DFT results

## ScGeNbO6 in Pna21
r²SCAN results
total magnetic moment per formula unit: 0.00 μB

## Rb2RuCl5F in #107
r²SCAN+rVV10 results
net moment per formula unit: 0.00 μB

## lithium yttrium fluoride (LiYF4) in #88
r²SCAN results
net magnetic moment: 0.00 μB/formula unit

## magnesium tin fluoride (MgSnF6) in #148
r²SCAN+rVV10 results
total spin moment: 0.00 μB per formula unit

## neodymium manganese germanide (NdMn6Ge6) in #191
r²SCAN results
remark: 4f moments left out; the magnetic order is undecided
magnetic moment: 0.00 μB per formula unit

## intermetallic Fe3CoPt3Ni5 in #47
revPBE results
remark: another spin order may be lower
total spin moment: 15.08 μB/formula unit

## lutetium manganese carbide (Lu2Mn21C6) in #225
GGA-PBE results
remark: another spin order may be lower
net magnetic moment: 18.97 μB/formula unit

## Rb2Hg(TeO3)2 in #166
r²SCAN+rVV10 results
net moment: 0.00 μB per formula unit

## NdAc7O8Te4 in #11
r²SCAN results
remark: 4f moments left out
total magnetic moment: 0.00 μB/formula unit

## AuCu3-type LaPb3
r²SCAN results
magnetic moment: 0.00 μB/formula unit

## Mg2Pd8P in P4/mmm
r²SCAN results
magnetic moment per formula unit: 0.00 μB

## monoclinic LiV2(PO4)3
r²SCAN+U results
total magnetic moment per formula unit: 2.00 μB

## orthorhombic SiP2 in #62
r²SCAN+rVV10 results
magnetic moment: 0.00 μB/formula unit

## RbBS2 in R-3c
r²SCAN results
total spin moment: 0.00 μB per formula unit

## B20 MnSi
GGA-PBE results
net moment: 0.98 μB/formula unit

## ilmenite-type MnSnO3
r²SCAN results
net magnetic moment: 0.00 μB per formula unit